Calculated properties

crystal & symmetry & method & result \\
\hline
Na3CrO4 & P-42m & r²SCAN & unit cell volume (8 atoms) 115.6 Å³ \\
KRbAuBr3Cl & Pm & SOGGA11 & unit cell volume 327.9 Å³; number of formula units Z 1; volume per atom 46.84 Å³ \\
cubic antiperovskite Ca3GeO & Pm-3m & r²SCAN+D3(BJ) & unit cell volume (Z = 1) 103.1 Å³ \\
AlB₅N₆ & Amm2 & PBE+D3(BJ) & unit cell volume (24 atoms) 229.7 Å³ \\
In₂GaAl₂As₅ & Imm2 & r²SCAN & unit cell volume 499.0 Å³; number of formula units Z 2 \\
Lu₃Ni₂PdPb₃ & P6̄2m & PBEsol & unit cell volume 181.5 Å³; number of atoms in the cell 9; volume per atom 20.16 Å³ \\
Sr₂AlNbO₆ & P4/mmm & SevenNet-l3i5 (machine-learned potential) & unit cell volume (Z = 1) 125.0 Å³; volume per atom 12.50 Å³ \\
BaAuInGe₂ & I4mm & MACE-MPA-0 (machine-learned potential) & unit cell volume (10 atoms) 254.8 Å³ \\
BaRu₂Ge₂ & Fddd & r²SCAN & unit cell volume (Z = 8) 863.6 Å³ \\
EuSi₂ & I4/mmm & r²SCAN & unit cell volume (Z = 2) 148.3 Å³ \\
NaLa₄As₂Te₃ & R3̄m & r²SCAN & unit cell volume (hexagonal axes) 974.1 Å³; number of formula units Z 3; volume per atom 32.47 Å³ \\
Bi12TiO20 & I23 & r²SCANh & unit cell volume (66 atoms) 1060 Å³ \\
Mn₄Sb₃As & P6̄m2 & PET-OMat-S (machine-learned potential) & unit cell volume (8 atoms) 152.9 Å³ \\
RbCuSc2Se4 & Cmcm & r²SCAN+rVV10 & unit cell volume 749.8 Å³; number of atoms in the cell 32 \\
cubic BAs & F-43m & PBE+D2 & unit cell volume 109.7 Å³; number of atoms in the cell 8 \\
ZrTiO₄ & P2/c & PBEsol & unit cell volume (12 atoms) 152.7 Å³ \\
chalcopyrite AgAlSe₂ & - & PET-OMAD-S (machine-learned potential) & unit cell volume 385.2 Å³; number of atoms in the cell 16 \\
hexagonal TiB₂ & - & r²SCAN+rVV10 & unit cell volume (3 atoms) 25.44 Å³ \\
KC₂O₃F₃ & P1 & r²SCAN & unit cell volume 130.8 Å³; number of atoms in the cell 9; volume per atom 14.53 Å³ \\
MnReS₄ & P1̄ & PBE+D3(BJ) & unit cell volume 201.9 Å³; number of formula units Z 2; volume per atom 16.83 Å³ \\
AlGaPBi & Cc & PBEsol & unit cell volume (16 atoms) 404.1 Å³ \\
Nb₈Mn & I4/mmm & r²SCAN & unit cell volume (18 atoms) 308.9 Å³ \\
MnCdSb2S2 & Pm & LDA & unit cell volume 121.5 Å³; number of atoms in the cell 6; volume per atom 20.26 Å³ \\
TaVAl₂ & P4/mmm & PBEsol & unit cell volume (Z = 1) 60.83 Å³ \\